Simulation summary

At the PBEsol level, orthorhombic AlMnPt₂ (space group Cmmm, No. 65) (+3% biaxial strain in the (010) plane, other dimensions held) (remark: not the ground state) shows an average in-plane stress (tensile positive) of 10.65 GPa.

At the r2SCAN+D3(BJ) level, orthorhombic antimony selenide (-3% biaxial strain in the (010) plane, other dimensions held) shows an average in-plane stress (tensile positive) of -2.045 GPa.